First-principles data

Rh6Zn5Al in Cmmm by r2SCAN → bulk modulus B 199 GPa
Mg2Rb2CsCl7 in I4/mmm by r2SCAN+rVV10 → bulk modulus B 30 GPa
PdCo2S4 in Fd-3m by r2SCAN → bulk modulus B 129 GPa
IrNb2S6 in C2/m by r2SCAN+rVV10 → bulk modulus B 46 GPa
PbAs2Te4 in C2/m by r2SCAN+rVV10 → bulk modulus B 28 GPa
SnFe2P in Pmmn by r2SCAN → bulk modulus B 92 GPa
InScO3 in R-3 by r2SCAN → bulk modulus B 183 GPa
Ni8Cr in I4/mmm by r2SCAN → bulk modulus B 198 GPa